DFT results

DFT (r2SCAN) gives K4AtO6 (R-3c, rhombohedral) a PDOS(EF) of astatine 6p orbitals per eV per atom of At of 0.001 and a PDOS(EF) of oxygen 2p orbitals per eV per atom of O of 0.99.